First-principles data

Mn2AlGaN (P4/mmm) / HSE06 / calculated bandgap energy 0.0 eV
MnFe3PdNi3 (Imm2) / r²SCAN / average DOS within approximately ±0.2 eV of the Fermi level 0.617 states/eV per atom / spin polarization near the Fermi level -56.15 % / largest local magnetic moment (spin contribution) 3.707 Bohr magnetons
Cs2ZrTe3 (Cmcm), (100) surface / r²SCAN / surface energy σ 0.2 J/m2
Cs2SbBr5 (I4mm) / r2SCAN+rVV10 / ΔE_f -1.4 eV/atom [experiment: Cs2SbBr5 (phase not stated): formation enthalpy -264.5 kcal/mol (298 K)]
Ba5(BO3)3F (Pnma), at 300 K / r²SCAN / single-grain lattice thermal conductivity κ_l (a axis, 100 nm grain) 0.85 W m-1 K-1 / lattice thermal conductivity along the b axis within a single 100 nm grain 0.76 W m-1 K-1 / grain-interior phonon thermal conductivity parallel to c at 100 nm grain size 0.82 W m-1 K-1
Y3RuPt2InSn2 (Amm2) / r²SCAN / magnitude of C_Q(In) 87.5 MHz / frequency of the uppermost In NQR line 14.5 MHz / tin electric field gradient (V_zz) 1.11 ×10²¹ V/m²
InGaZnO4 (indium gallium zinc oxide) (P2/m), Al(Ga)–Zn(Ga) center, ordered alloy / r²SCAN / acceptor ionization energy (0/-1) 0.21 eV
AgMg2GaS4 (I-42m), holes / HSE06 + SOC / S at carrier concentration 1e+18 cm⁻³ and T = 300 K 737 uV/K / S at carrier concentration 1e+19 cm⁻³ and T = 300 K 539 uV/K / S at carrier concentration 1e+20 cm⁻³ and T = 300 K 343 uV/K / S at carrier concentration 1e+21 cm⁻³ and T = 300 K 161 uV/K
R-3c Zr3O(0001) on Cmc21 Mg2PN3(100) / r2SCAN+rVV10 / d_min (film–substrate) 2.22 Å / interface dipole 2.68 eV
Ba2NiTe4O10Cl2 (P-1) / r2SCAN+U / critical temperature for antiferromagnetic order 0.84 K / magnetic transition temperature from mean-field theory (MFT) 2.4 K / paramagnetic Curie temperature θ_p -1.9 K / width of the magnon spectrum 0.69 meV / speed of the fastest magnons 0.46 km s⁻¹
K3AuS2 (R-3c) / HSE06 / total magnetic moment per atom 0.0 μ_B/atom
Rb2SrCdF6 (Fm-3m) / r²SCAN / energy above the convex hull 42 meV/atom / energy of cohesion 4.13 eV/atom / D_calc 4.23 g/cm^3